First-principles data

crystal; symmetry; functional; volume [Å³ per atom]
Cu3Pt2; P-3m1, no. 164; DFT (PBEsol); 14.8
SrZnCl4; I41/a; r2SCAN+rVV10; 24.9